DFT results

TaTe2Cl6 (P-1) / r2SCAN+rVV10 shifted to the HSE06 gap / theoretical absorption edge offset above E_g 0.00 eV / optical absorption edge at 10 μm⁻¹ (direct transitions only) 1.45 eV / ideal solar conversion efficiency of a 0.5 micron thick PV cell without phonon-assisted absorption 32.9 %
SrPb2US6 (R3) / r2SCAN+rVV10 shifted to the HSE06 gap / theoretical absorption edge offset above E_g 0.11 eV / optical absorption edge at 10 μm⁻¹ (direct transitions only) 2.58 eV / α_direct at λ = 589 nm 0.00 per μm / ideal solar conversion efficiency of a 0.5 micron thick PV cell without phonon-assisted absorption 16.8 %
LiAc3Cr2O9 (C2) / r2SCAN+U shifted to the HSE06 gap / theoretical absorption edge offset above E_g 0.05 eV / optical absorption edge at 10 μm⁻¹ (direct transitions only) 2.76 eV / α_direct at λ = 589 nm 0.00 per μm / ideal solar conversion efficiency of a 0.5 micron thick PV cell without phonon-assisted absorption 7.8 %
LuBiSe3 (R3m) / r2SCAN+rVV10 shifted to the HSE06 gap / theoretical absorption edge offset above E_g 0.15 eV / optical absorption edge at 10 μm⁻¹ (direct transitions only) 2.30 eV / α_direct at λ = 589 nm 5.5 per μm / ideal solar conversion efficiency of a 0.5 micron thick PV cell without phonon-assisted absorption 26.5 %
KCu2TeCl8 (P-1) / r2SCAN+rVV10 shifted to the HSE06 gap / theoretical absorption edge offset above E_g 0.01 eV / optical absorption edge at 10 μm⁻¹ (direct transitions only) 0.95 eV / α_direct at λ = 589 nm 2.2 per μm / ideal solar conversion efficiency of a 0.5 micron thick PV cell without phonon-assisted absorption 26.1 %
LaSe2Br2 (P-1) / r2SCAN+rVV10 shifted to the HSE06 gap / theoretical absorption edge offset above E_g 0.40 eV / optical absorption edge at 10 μm⁻¹ (direct transitions only) 2.31 eV / α_direct at λ = 589 nm 0.21 per μm / ideal solar conversion efficiency of a 0.5 micron thick PV cell without phonon-assisted absorption 16.5 %
K3Ce2TiS6 (C2/m) / r2SCAN+rVV10 shifted to the HSE06 gap / theoretical absorption edge offset above E_g 0.01 eV / optical absorption edge at 10 μm⁻¹ (direct transitions only) 2.37 eV / α_direct at λ = 589 nm 0.00 per μm / ideal solar conversion efficiency of a 0.5 micron thick PV cell without phonon-assisted absorption 12.3 %
BaLaAsO (Pmc21) / r2SCAN+rVV10 shifted to the HSE06 gap / theoretical absorption edge offset above E_g 0.09 eV / optical absorption edge at 10 μm⁻¹ (direct transitions only) 2.20 eV / α_direct at λ = 589 nm 6.0 per μm / ideal solar conversion efficiency of a 0.5 micron thick PV cell without phonon-assisted absorption 28.9 %